{"formula": "HfNbV4", "sg": "F-43m, No. 216", "xc": "r2SCAN+D3(BJ)-ATM", "unit cell volume [Å³]": 369.8, "number of formula units Z": 4}
{"formula": "Ru4Ir5Zn", "sg": "P4/mmm, No. 123", "xc": "r2SCAN", "volume of the conventional unit cell (10 atoms) [Å³]": 138.7}
{"formula": "Sb4As3", "sg": "R-3m, No. 166", "xc": "r2SCAN+rVV10", "cell volume (hexagonal axes, Z = 6) [Å³]": 1120}
{"formula": "HfGeO4", "sg": "F222", "xc": "PBE", "volume of the conventional unit cell [Å³]": 302.8, "number of formula units Z": 4, "volume per atom [Å³]": 12.62}
{"formula": "WC-type niobium nitride", "xc": "LDA", "volume of the unit cell [Å³]": 20.96, "number of formula units Z": 1}
{"formula": "WReCo2P2", "sg": "Pmn21", "xc": "r2SCAN", "volume of the unit cell [Å³]": 142.1, "number of formula units Z": 2}
{"formula": "Na4NiOF4", "sg": "Cm", "xc": "r2SCAN+U", "volume of the unit cell (Z = 4) [Å³]": 458.4}
{"formula": "orthorhombic zinc silicon nitride", "sg": "Pna2_1, No. 33", "xc": "r2SCAN", "unit cell volume (16 atoms) [Å³]": 164.5}
{"formula": "Hf2TiSnC4", "sg": "P3m1, No. 156", "xc": "vdW-DF-cx", "cell volume [Å³]": 120.9, "number of formula units Z": 1}
{"formula": "MgHg5S2Te4", "sg": "P3m1, No. 156", "xc": "MACE-MPA-0 (machine-learned potential)", "cell volume V (Z = 1) [Å³]": 400.5}
{"formula": "Pd7Al", "sg": "Fm-3m, No. 225", "xc": "EAM (force field)", "volume of the conventional unit cell [Å³]": 477.8, "number of atoms in the cell": 32}
{"formula": "CoSnF6", "sg": "R-3, No. 148", "xc": "r2SCAN+U", "conventional cell volume (hexagonal axes) [Å³]": 322.1, "number of formula units Z": 3}